* VMoCo2 (space group Fm-3m): PBE, from the elastic constants compressional wave speed in the polycrystal 5.76 km s⁻¹, shear-wave speed in the polycrystal 2.42 km s⁻¹, Debye temperature θD calculated from elastic constants 325 K
* RaBaNi2O6 (space group P-6m2): r2SCAN+U, from the elastic constants compressional wave speed in the polycrystal 4.44 km s⁻¹, shear-wave speed in the polycrystal 2.12 km s⁻¹, Debye temperature θD calculated from elastic constants 272 K